r2SCAN meta-GGA run on tetragonal CuKTe (P4/nmm) finished: volume of the unit cell (6 atoms) = 162.9 Å³
r²SCAN+rVV10 run on CeNdGeCl2 (P3m1) finished: conventional cell volume = 142.7 Å³, number of atoms in the cell = 5
r2SCAN meta-GGA run on orthorhombic Ni4Zn9Zr11 (Cmmm) finished: unit cell volume = 838.6 Å³, number of formula units Z = 2, volume per atom = 17.47 Å³
DFT (PBEsol) run on NaAu5Zn (I-4m2) finished: unit cell volume = 254.5 Å³, number of atoms in the cell = 14, volume per atom = 18.18 Å³
TM run on tetragonal Hf3O8Zr (P-4m2) finished: cell volume = 132.7 Å³, number of formula units Z = 1, volume per atom = 11.06 Å³
MACE-MPA-0 (machine-learned potential) run on cubic thallium hexachlorostannate (Tl2SnCl6) (Fm-3m) finished: cell volume V (36 atoms) = 1069 Å³, volume per atom = 29.71 Å³
r²SCAN+rVV10 run on rhombohedral PSSc2 (R-3m) finished: unit cell volume (hexagonal axes, Z = 3) = 217.7 Å³
SevenNet-0 (machine-learned potential) run on CdZn3S2Te2 (R3m) finished: unit cell volume (hexagonal axes) = 624.9 Å³, number of atoms in the cell = 24, volume per atom = 26.04 Å³
r²SCAN+rVV10 run on monoclinic ClI5PdTl2 (Pc) finished: volume of the conventional unit cell = 609.1 Å³, number of atoms in the cell = 18
r2SCAN meta-GGA run on trigonal Cr2In2N8Ti7 (P-3m1) finished: unit cell volume = 210.0 Å³, number of formula units Z = 1
r²SCAN+U run on orthorhombic F6FeTl2V (Immm) finished: conventional cell volume = 293.6 Å³, number of atoms in the cell = 20
SevenNet-0 (machine-learned potential) run on Sr2HfZrO6 (I4/m) finished: volume of the unit cell = 283.0 Å³, number of formula units Z = 2
r2SCAN meta-GGA run on cubic BaSiSr (F-43m) finished: unit cell volume (Z = 4) = 481.6 Å³, volume per atom = 40.13 Å³
r²SCAN+rVV10 run on orthorhombic CdCs2Te2 (Ibam) finished: conventional cell volume (20 atoms) = 897.6 Å³, volume per atom = 44.88 Å³
DFT (PBE) run on hexagonal IrMn3 (P63/mmc) finished: conventional cell volume = 93.42 Å³, number of atoms in the cell = 8
PBE+D3 run on alpha-quartz SiO2 (P3221) finished: unit-cell volume (Z = 3) = 110.6 Å³
r²SCAN+rVV10 run on rhombohedral Ce3S8TiTl3 (R-3m) finished: unit cell volume (hexagonal axes) = 1257 Å³, number of formula units Z = 3, volume per atom = 27.94 Å³
RPBE+D3 run on Li2LaAl (Fm-3m) finished: cell volume V = 348.7 Å³, number of formula units Z = 4, volume per atom = 21.79 Å³
r²SCAN+U+rVV10 run on TiNb2O6 (P42/mnm) finished: unit cell volume = 207.4 Å³, number of formula units Z = 2
optB86b-vdW run on A15-type GeV3 finished: unit cell volume (Z = 2) = 105.6 Å³
DFT (PBEsol) run on higher manganese silicide Mn4Si7 finished: volume of the conventional unit cell (Z = 4) = 510.4 Å³, volume per atom = 11.60 Å³
r²SCAN+D3 run on CdI2-type cobalt bromide (remark: D3 may have made this false) finished: cell volume V (Z = 1) = 73.08 Å³
r2SCAN meta-GGA run on tetragonal Ru4SiTi3 (P4/mmm) finished: unit cell volume (Z = 1) = 110.8 Å³, volume per atom = 13.85 Å³
DFT (PBEsol) run on tetragonal Ge2Ni2U (I4/mmm) finished: unit-cell volume = 153.9 Å³, number of formula units Z = 2